First-principles data

Calculations on monoclinic Ba4SnGeP4 in P2_1 with DFT-PBEsol yield a conventional cell volume of 596.4 Å³ and a number of formula units Z of 2.
Calculations on trigonal ZrNbMo2N4 in P-3m1 with DFT-PBEsol yield a unit-cell volume of 166.9 Å³, a number of formula units Z of 2 and a volume per atom of 10.43 Å³.
With PBEsol+D3(BJ), we obtain for tetragonal CuGa in P4/mmm a unit cell volume (2 atoms) of 25.84 Å³ and a volume per atom of 12.92 Å³.
With PW91, we obtain for β-Si3N4 in P6_3/m a unit cell volume (14 atoms) of 149.8 Å³ and a volume per atom of 10.70 Å³.
With DFT (LDA), we obtain for tetragonal ZrWZn6 in P4/mmm a volume of the conventional unit cell (8 atoms) of 114.0 Å³.
With DFT-PBEsol, we obtain for hexagonal CaAu5 in P6/mmm a conventional cell volume of 120.7 Å³ and a number of atoms in the cell of 6.
Calculations on trigonal Mo2V2S3Te5 in P3m1 with rVV10 yield a conventional cell volume (12 atoms) of 277.0 Å³.
With MACE-MPA-0+D3(BJ) (machine-learned potential), we obtain for monoclinic Cs2BaPb2Te4 in C2/m a unit-cell volume (Z = 2) of 783.3 Å³.
With DFT-r2SCAN, we obtain for orthorhombic CsRbTlCl5 in Imm2 a unit cell volume of 570.8 Å³ and a number of atoms in the cell of 16.
With DFT-r2SCAN, we obtain for orthorhombic MgLa3N in Pmmm a unit cell volume (Z = 1) of 140.7 Å³.
Calculations on cubic RhPt in Pm-3m with PET-MAD-S 1.6 (machine-learned potential) yield a volume of the unit cell of 29.76 Å³, a number of formula units Z of 1 and a volume per atom of 14.88 Å³.
With MS1, we obtain for cubic Hg3Te2I2 in I2_13 a cell volume of 1061 Å³ and a number of atoms in the cell of 28.
With r²SCAN+D3(BJ), we obtain for orthorhombic WMoSe2Te2 in Pmn2_1 a unit cell volume of 279.7 Å³ and a number of formula units Z of 2.
Calculations on rhombohedral K3BiSe3 in R3m with DFT-PBE yield a volume of the unit cell (hexagonal axes) of 843.1 Å³ and a number of formula units Z of 3.
Calculations on AgBi in Fm-3m with DFT-r2SCAN yield a unit cell volume of 205.7 Å³ and a number of formula units Z of 4.
Calculations on Y2Ni2In3 in C2/m with DFT-r2SCAN yield a volume of the conventional unit cell of 288.0 Å³ and a number of atoms in the cell of 14.